crystal, symmetry, functional, result
difluorochlorine(III) hexafluoroarsenate, "C2/c, monoclinic", r2SCAN+rVV10, electron effective mass 7.50 m_0
Pd₉Hf₂Ca, "P4/mmm, tetragonal", r2SCAN, "free-carrier plasma frequency 3.50 eV; rms electron group velocity at EF 5.74 ×10⁵ m/s; ρ0 × λ 24.7 ×10⁻¹⁶ Ω m²; ωp,min 3.47 eV; largest intraband plasma frequency 3.51 eV; product of bulk resistivity and mean free path (ρ0λ) along the optimal axis 23.1 ×10⁻¹⁶ Ω m²"